First-principles data

compound	symmetry	system	method	result
SrNiIO₆	No. 5	-	r2SCAN	ΔE_hull 0.0 meV per atom; cohesive energy 4.07 eV per atom; mass per unit volume 5.07 g/cc; DFT+SOC formation energy -1.306 eV per atom
LaBiO₂Se	No. 11	(110) surface plane, 10.3 Å thick layer	PBEsol	surface energy per unit area 0.56 J m-2
Si(110)–NbGe₂ interface	-	-	r²SCAN with HSE06 band edges	ΦBn 0.428 eV; ΦBp 0.691 eV
Ca₄SbNSe	No. 63	-	r²SCAN+rVV10	Sb 5s orbital occupancy per atom 1.7; Sb 5s-band center vs. VBM (occupied states) -8.45 eV; Sb 5p orbital occupancy per atom 5.0; Sb 5p-band center vs. VBM (occupied states) -1.46 eV; N 2p orbital occupancy per atom 4.9; N 2p-band center vs. VBM (occupied states) -1.53 eV